Task: estimate the r2SCAN result for Rh<sub>2</sub>Mn<sub>4</sub>As<sub>3</sub> (space group Amm2, No. 38).
Answer: volume 15.2 Å³/atom

Task: estimate the r2SCAN+D3(BJ) result for 3R-Lu<sub>2</sub>CCl<sub>2</sub> (at 3 GPa).
Answer: theoretical band gap E<sub>g</sub> 1.13 eV

Task: estimate the r2SCAN+U result for Co<sub>2</sub>SrF<sub>6</sub> (space group P-31m, No. 162).
Answer: average Bader volume of Sr 17.6 Å^3, average Bader volume of Co 9.2 Å^3 and average Bader volume of F 15.5 Å^3

Q: What does PBEsol give for SrBaRaSe<sub>3</sub> (space group C2/m, No. 12) (remark: doubtful: it relaxed to a cell whose proportions differ from the given one's by over 8%)?
A: The volume is 34.4 Å³/atom.